First-principles data

54ZnO–30GeO2–16WO3 glass (mol%) by r2SCAN (remark: a learned potential made the glass) -> static dielectric constant 10.9
Sr6ZnIn (I4/mmm, tetragonal) by r2SCAN -> cohesive energy 2.02 eV/atom, density 3.36 g/cm³
BaMn2Sb2 (I4/mmm, tetragonal) by r2SCAN+rVV10 (remark: in its own antiferromagnetic order) -> magnetic moment 0.00 μB/atom
ordered AcGa0.5Al0.5O3 (P21/m, monoclinic) by r2SCAN (remark: with most of the surface rearranged) -> elongation of the equilibrium shape 1.03, flatness of the equilibrium shape 1.05, share of the equilibrium shape on its main form of face 27 %, mean surface energy of the equilibrium shape 0.77 J/m², formation energy of a 5 nm particle -3.045 eV per atom, sphericity of the equilibrium shape 0.91
TaRh2Al (P4/mmm) by PET-MAD-S 1.6 (machine-learned potential) -> volume 14.5 Å³/atom
LiAg3F4 (Pmn21, orthorhombic) by r2SCAN shifted to the HSE06 gap -> calculated onset above band gap 0.35 eV, onset of direct absorption at 10 per μm 3.89 eV, direct absorption at 589 nm 0.00 per μm, efficiency of an ideal solar cell 0.5 μm thick by direct absorption 9.4 %
Hf6MnFe5 (Immm) by r2SCAN -> plasma frequency 3.98 eV, rms Fermi velocity 6.59 ×10⁵ m/s, resistivity times mean free path 20.6 ×10⁻¹⁶ Ω m², lowest plasma frequency 3.82 eV, highest plasma frequency 4.05 eV, resistivity times mean free path along best axis 19.7 ×10⁻¹⁶ Ω m²
RuRh2Au (P4/mmm, tetragonal) by r2SCAN -> volume 14.6 Å³/atom
ordered NaSbS0.5TeSe0.5 (P1, triclinic) by optB86b-vdW -> hole mass (harmonic mean over directions) 0.470 m_e
Al3P2As (P3m1, trigonal), 2 GPa by PBEsol -> change in volume -2.305 %
Hf3Fe2Pd (P4/mmm) by r2SCAN -> electrons per atom (filled shells, Hf 5d) 3.1, band centre from the Fermi level (filled shells, Hf 5d) -2.47 eV, electrons per atom (filled shells, Fe 3d) 6.9, band centre from the Fermi level (filled shells, Fe 3d) -1.73 eV, electrons per atom (filled shells, Pd 4d) 9.2, band centre from the Fermi level (filled shells, Pd 4d) -4.12 eV
TiW2 (P-3m1, trigonal) by PBEsol+DMFT -> calculated band gap 0.00 eV
Sc4CSe2 (Cmmm) by r2SCAN -> reflectance (450 nm) 28 %, reflectance (550 nm) 29 %, reflectance (633 nm) 33 %, reflectance (650 nm) 35 %
P6/mmm MgB2(0001) on I4/mcm CoSn2(110) by r2SCAN+rVV10 -> work of separation 2.38 J/m², shortest distance across 2.17 Å, contact potential 1.49 eV
Fr2RbAsI6 (Fm-3m) by HSE06 -> calculated least direct gap 3.07 eV, calculated band gap with spin-orbit coupling 2.82 eV, calculated least direct gap with spin-orbit coupling 2.82 eV
Cs2CrS4 (Pnma, orthorhombic) by r2SCAN+rVV10 -> energy above hull 61 meV/atom, cohesive energy 3.57 eV/atom, density 3.44 g/cm³
Zr3O (P6322, hexagonal) by r2SCAN -> formation energy -1.51 eV/atom
C2H9B7Sb2 (Pna21) by r2SCAN+rVV10 -> calculated band gap 2.35 eV
Mg2Pt5ZnSi2 (P4/mbm, tetragonal) by r2SCAN -> plasma frequency 4.91 eV, rms Fermi velocity 6.12 ×10⁵ m/s, resistivity times mean free path 14.0 ×10⁻¹⁶ Ω m², lowest plasma frequency 3.53 eV, highest plasma frequency 6.90 eV, resistivity times mean free path along best axis 8.20 ×10⁻¹⁶ Ω m²
yttrium oxyfluoride (01-12) (R-3m)/lithium iodide (111) (Fm-3m), coincidence cell 2 by r2SCAN+rVV10 -> work of separation 0.447 J/m², shortest distance across 1.86 Å, interface dipole -0.419 eV
CaBe8N6 (C2/m, monoclinic) by an optimally tuned hybrid -> calculated band gap 4.34 eV
Sc2Te3 (P21/m, monoclinic), (010) surface plane, film 8.1 angstroms in thickness by PBEsol -> surface ionization energy 5.43 eV
BaCu2O4 (Pnma, orthorhombic), (100) surface plane by DD-RSH-CAM, as a correction to r2SCAN+rVV10 -> surface ionisation energy by DD-RSH-CAM 7.81 eV, surface electron affinity by DD-RSH-CAM 2.92 eV
Cr (Im-3m, cubic) by r2SCAN -> lattice constant a 2.820 Å, density 7.700 g/cm³, mean distance to the nearest neighbour 2.442 Å, shortest distance from Cr to its first shell of neighbours 2.442 Å, longest distance from Cr to its first shell of neighbours 2.442 Å [observed: a = 2.885 Å (293 K, X-ray diffraction), density 7.2 g/cm³ (bcc, 293 K)]